Task: estimate the r²SCAN+rVV10 result for CdTl intermetallic (space group P4/nmm).
Answer: atomic volume 25.4 Å³/atom

Q: What does r²SCAN give for Mg2HgZnS4 (space group P3m1)?
A: The conduction-band effective mass is 0.22 mₑ.

Q: What does r²SCAN+rVV10 give for the barium strontium bismuth sulfide Ba2Sr2Bi2S (space group I4/mmm)?
A: The shear modulus is 21.0 GPa, the Young's modulus of elasticity is 52.2 GPa, the lateral contraction ratio ν is 0.24, the mass per unit volume is 5.37 g/cm3, the bulk modulus is 33.6 GPa and the A_U is 0.96.

Task: estimate the r²SCAN result for CaRh6In5 intermetallic (space group Cmmm).
Answer: interband part of Im ε(ω) at a photon energy of 0.5 eV 29, interband part of Im ε(ω) at a photon energy of 0.75 eV 33, interband part of Im ε(ω) at a photon energy of 1 eV 29, interband part of Im ε(ω) at a photon energy of 1.25 eV 24, interband part of Im ε(ω) at a photon energy of 1.5 eV 21 and interband part of Im ε(ω) at a photon energy of 2 eV 19

Q: What does r²SCAN+rVV10 give for As1 Ni2 Te2 (space group P63/mmc)?
A: The real relative permittivity (n² − k²) at 633 nm is -4.8 and the dielectric loss factor ε″ at 633 nm wavelength is 22.

Task: estimate the r²SCAN, from the Fermi surface result for perovskite CaNbO3.
Answer: average plasma frequency ω_p 4.05 eV

Q: What does r²SCAN+rVV10 give for Cs2TiO3 (cesium metatitanate) (space group Cmcm)?
A: The computed band gap is 3.89 eV.

Q: What does r²SCAN+rVV10 give for hexagonal YCu5(0001) on cubic gallium antimonide (100), coincidence cell 4 (remark: this method failed a lab check: work of separation)?
A: The interfacial work of separation is 1.84 J/m^2.

Q: What does r²SCAN give for Nd2Ni12P7 (space group P-6)?
A: The shear modulus is 77.9 GPa, the Young's modulus of elasticity is 204 GPa, the lateral contraction ratio ν is 0.31, the mass per unit volume is 7.61 g/cm3, the bulk modulus is 176 GPa and the A_U is 0.03.

Q: What does r²SCAN+rVV10 shifted to the HSE06 gap give for C24H16CuF6O4 (space group P-1)?
A: The photon energy hν at the 1 per micron onset of direct absorption is 3.40 eV, the computed absorption onset energy minus bandgap is 0.39 eV, the photon energy hν at the 10 per micron onset of direct absorption is 3.64 eV, the linear absorption coefficient (direct transitions, 589 nm) is 0.00 per μm and the ideal solar conversion efficiency of a 0.5 micron thick PV cell without phonon-assisted absorption is 1.7 %.

Q: What does r²SCAN give for antimony replacing germanium adjacent to a germanium vacancy in rutile germanium(IV) oxide (remark: the host may rearrange around Sb_Ge–v_Ge(+3); a lower state of Sb_Ge–v_Ge(+3) may be missing)?
A: The metastable ε(3+/2+) − E_v is 0.15 eV.

Q: What does r²SCAN with HSE06 band edges give for aluminum replacing magnesium in triclinic dimagnesium diborate (site 2i at 0.23 0.21 0.35, in the growth that favours it most)?
A: The energy of formation for net charge +1 with the electron chemical potential at the VBM is -3.50 eV.

Q: What does r²SCAN+rVV10 give for Ga2 Se2 Te2 Zn1 (space group P1)?
A: The normalized first moment of the occupied Te 5s projected density of states about the VBM is -10.83 eV, the per-atom electron population of the occupied Te(5p) states is 4.4, the normalized first moment of the occupied Te 5p projected density of states about the VBM is -2.29 eV, the per-atom electron population of the occupied Se(4p) states is 4.6 and the normalized first moment of the occupied Se 4p projected density of states about the VBM is -2.84 eV.

Q: What does r²SCAN give for the yttrium cobalt telluride Y12Co5Te (space group Immm)?
A: The Y 4d partial density of states at the Fermi level per eV per Y atom is 0.48, the Co 3d partial density of states at the Fermi level per eV per Co atom is 0.42, the Te 5s partial density of states at the Fermi level per eV per Te atom is 0.043 and the Te 5p partial density of states at the Fermi level per eV per Te atom is 0.10.

Task: estimate the r²SCAN+rVV10 result for Ti8FeCo3In4 intermetallic (space group P1) (at 4 GPa).
Answer: atomic volume 16.0 Å³/atom

Task: estimate the r²SCAN+rVV10 result for silica(001) [P41212] on cubic hafnium nitride (100) (remark: an idealized interface; this method failed its lab check).
Answer: inverse interface capacitance with both electronic and lattice screening -0.2 m²/F and interface contribution to EOT (relaxed ions) -0.1 Å